rhombohedral LaMg2Ni9(10-11) surface in R-3m
functional: r2SCAN
specific surface energy: 1.76 J/m²

monoclinic NaSr2Pd(0 0 1) surface in C2/m
functional: r2SCAN
specific surface energy: 0.24 J/m²

rhombohedral Ba2SrTeO6(10-11) surface in R-3
functional: r2SCAN
specific surface energy: 1.08 J/m²

triclinic WO3(0 1 0) surface
functional: r2SCAN
specific surface energy: 0.65 J/m²

cubic ZrFeSb(1 0 0) surface in F-43m
functional: r2SCAN
specific surface energy: 1.56 J/m²

NaMgScTeSe2 in Imm2, (103) surface
functional: r2SCAN
specific surface energy: 0.33 J/m²

tetragonal Zn3BeAl8O16(0 0 1) surface in P-4m2
functional: r2SCAN
remark: may be polar
specific surface energy: 2.26 J/m²

InGaO3 II(21-30) surface
functional: r2SCAN
specific surface energy: 1.36 J/m²

tetragonal Ni5Zn2As(1 0 0) surface in I4/mmm, 5.4 Å film
functional: LDA
remark: doubtful: it includes the strain energy of another functional's geometry
specific surface energy: 2.12 J/m²

NbPtSi in Pnma, (110) surface, 9.8 Å film
functional: HSE06
remark: doubtful: it includes the strain energy of another functional's geometry
specific surface energy: 2.46 J/m²

trigonal Na3Mn6Ga2As6Te2(01-12) surface in P-3m1
functional: r2SCAN
specific surface energy: 0.41 J/m²

NaBa3SbO6 in R-3c, (10-11) surface
functional: r2SCAN
remark: may be polar
specific surface energy: 1.04 J/m²